Calculated properties

We ran HSEsol on Zr(W) (site 3 of 4) in W2TiMoSi4 (Pmm2) (1 in 8) and found that its density of states within about 0.4 eV of the Fermi level is 0.323 states/eV per atom.
When Sc(Yb) in YbHg (Pm-3m) (1 in 16) is calculated with GGA-PBEsol (remark: doubtful: the average over energy may be far from the value at the Fermi level itself, and can even change the other way), the density of states within about 0.4 eV of the Fermi level is 4.988 states/eV per atom.
When MgCuZn2Se4 (I-42m) is calculated with r2SCAN+D3(BJ), the density of states within about 0.4 eV of the Fermi level is 0.568 states/eV per atom.
When Mo2B (P-31m) is calculated with HISS, the density of states within about 0.4 eV of the Fermi level is 0.386 states/eV per atom and the highest zone-centre vibration of the computed cell is 730.2 cm⁻¹.